crystal & space group & functional & m_orb(Co) for M ∥ c [Bohr magnetons] & cobalt orbital moment m_orb for S ∥ a [Bohr magnetons] \\
\hline
tetragonal Nb₂Co₂Al & P4/mbm & r2SCAN+SOC & 0.039 & 0.039 \\